Computed values

| crystal | symmetry | system | theory | remark | result |
|---|---|---|---|---|---|
| tetragonal Y2ZrAs3 | No. 139 | - | DFT-HSE06 | - | elastic stiffness constant C33 233.9 GPa; elastic stiffness constant C44 48.00 GPa; Poisson's ratio from the Hill-averaged bulk and shear moduli 0.225; longitudinal sound speed in the polycrystalline material 5.502 km/s; transverse sound velocity vt of the polycrystalline aggregate 3.277 km/s; Debye temperature from elastic constants 381.2 K |
| PtN2 | Pa-3 | O on N's site | r²SCAN with HSE06 band edges | - | PL FWHM (300 K, hole capture, initial charge 0) 0.56 eV |
| NpH3CPO5 | P-1 | - | r²SCAN+rVV10 | - | monolayer electron affinity χ 5.67 eV; vertical distance between the top and bottom atoms of a layer 5.56 Å; bulk layer spacing d 6.08 Å; shortest interlayer contact 2.12 Å |
| monoclinic ZnCoO3 | No. 15 | at 600 K | r²SCAN+U | - | phonon frequency below which 50% of the heat is carried 59 cm^-1; phonon frequency below which 90% of the heat is carried 142 cm^-1 |
| CmPt2 | Fd-3m | (311) surface, ending in Cm over 3 Pt | DFT-r2SCAN | - | work function 3.76 eV |
| ZnSe(110) (F-43m)/BiFeO3(11-20) (R3c) heterostructure | - | - | r²SCAN+rVV10 with HSE06 band edges | - | valence band offset ΔEv (positive if lower in BiFeO3) 1.24 eV; conduction band offset ΔEc (positive if lower in BiFeO3) 0.20 eV |
| monoclinic Ca8Ir2Cu | No. 8 | - | DFT-r2SCAN | - | stiffness coefficient c44 13.7 GPa; stiffness coefficient c55 14.7 GPa; stiffness coefficient c66 7.6 GPa; stiffness coefficient c15 -8.6 GPa; stiffness coefficient c25 -1.0 GPa; stiffness coefficient c35 2.6 GPa |
| CdZn4Se3Te2 | Imm2 | - | PET-OMat-S (machine-learned potential) | - | lowest zone-center optical phonon frequency (negative if imaginary) 36.13 cm^-1 |
| TiN | - | - | PBE0 | - | zone-center TO phonon frequency 549 cm^-1 |
| Zr6InAl | Pm-3 | Ge substituting for Al, 1 in 4 | DFT-r2SCAN | - | a-axis length 5.586 Å; average distance from the dopant site to its 12 nearest neighbors 3.099 Å; relative change in volume per atom -0.422 % |
| TiTaRu4AlSi | R3m | temperature: 300 | Boltzmann equation in r²SCAN | - | average phonon broadening relative to mode frequency at 300 K from the BTE with the r2SCAN functional 0.34 %; r2SCAN BTE coherent share of κ_lat at 300 K 0.74 % |
| tetragonal Co2NiIn | No. 123 | - | MACE-MPA-0 (machine-learned potential) | doubtful: it relaxed to a cell whose proportions differ from the given one's by over 8%; without LO-TO splitting | ω_max(Γ) 231 cm^-1 |
| trigonal Sc8O2N | No. 164 | - | DFT-r2SCAN | - | logarithmic volume derivative of the magnetic moment 0.05; bulk modulus −V(∂P/∂V) 74.7 GPa |
| rhombohedral Ba7Bi8O24 | No. 155 | - | DFT-r2SCAN | - | ΔEf -1.87 eV/atom |
| monoclinic Pb2Sn3HgTe6 | No. 8 | - | rVV10 | doubtful: it includes the strain energy of another functional's geometry | ΔEf -0.27 eV/atom |
| orthorhombic Y3Mg2Ag3 | No. 71 | - | DFT-r2SCAN | - | magnesium electric field gradient (Vzz) -0.84 ×10²¹ V/m²; EFG asymmetry (Mg) 0.23; absolute value of eQV_zz/h at the magnesium nucleus 4.03 MHz; maximum magnesium nuclear quadrupole resonance (NQR) frequency 1.20 MHz |
| orthorhombic Ba2CuSb3 | No. 69 | - | r²SCAN+rVV10 | - | real part of the dielectric function at 633 nm 4.7; imaginary permittivity ε″ at 633 nm 16 |
| orthorhombic ordered Hg0.25Zn0.75S0.5Se0.5 | No. 25 | - | DFT-r2SCAN | - | ΔEf -0.73 eV/atom |
| tetragonal Ti5MnCo4 | No. 123 | - | DFT-r2SCAN | - | logarithmic volume derivative of the magnetic moment 2.68; bulk modulus −V(∂P/∂V) 167 GPa |
| monoclinic FePSe | No. 14 | +0.75% uniaxial strain along [001] | DFT-HSE06 | - | CBM effective mass 2.49 m0 |
| rhombohedral In2S3 | No. 167 | - | DFT-r2SCAN | - | root mean square atomic displacement (In, ∥ c, 298 K) 0.109 Å; rms displacement of In perpendicular to c at 298 K 0.097 Å; root mean square atomic displacement (S, ∥ c, 298 K) 0.101 Å; rms displacement of S perpendicular to c at 298 K 0.092 Å |
| tetragonal YIn(PO4)2 | No. 119 | mobile holes (h⁺) | HSE06+SOC | - | thermopower at 600 K for a doping level of 1e+18 cm⁻³ 795 μV/K; thermopower at 600 K for a doping level of 1e+19 cm⁻³ 597 μV/K; thermopower at 600 K for a doping level of 1e+20 cm⁻³ 400 μV/K; thermopower at 600 K for a doping level of 1e+21 cm⁻³ 218 μV/K |
| Cs2AgInCl6 double perovskite | - | - | HLE16 | - | mean electronic dielectric constant ε∞ 2.709; direction-averaged n(0) 1.646; birefringence Δn (ne − no) 0.000 |
| monoclinic BiSb3Te6 | No. 8 | mobile holes (h⁺) | HSE06+SOC | - | (PF/τ)_max (300 K) 20 ×10¹⁰ W/(m K² s); (PF/τ)_max (600 K) 38 ×10¹⁰ W/(m K² s); (PF/τ)_max (900 K) 48 ×10¹⁰ W/(m K² s) |